Calculated properties

orthorhombic NaKO in Cmcm was studied in derived from G0W0@HSE06, where its one-shot GW bandgap correction ΔEg on top of HSE06 equals 1.29 eV. Within derived from G0W0@HSE06, KBiClF6 in Cm (start: HSE06) is found to have a one-shot GW bandgap correction ΔEg on top of HSE06 of 3.34 eV.